Simulation summary

Task: estimate the DFT (PBEsol) result for B1 sodium bromide (at 0.5 GPa).
Answer: calculated E_g 4.1 eV
Experiment gives NaBr (rock-salt, Fm-3m) at ambient pressure a band gap of 7.5 eV (approximate).

Q: What does HSE03 give for ScGa3O6 (Cm)?
A: The calculated E_g is 4.4 eV.

Task: estimate the GW (G₀W₀@r2SCAN) result for AgLuSe2 (P-3m1, trigonal) (start: r²SCAN).
Answer: calculated E_g 2.2 eV

Task: estimate the r2SCAN+D4 result for phosphorus pentachloride (PCl5) (Pbcm, orthorhombic).
Answer: calculated E_g 2.9 eV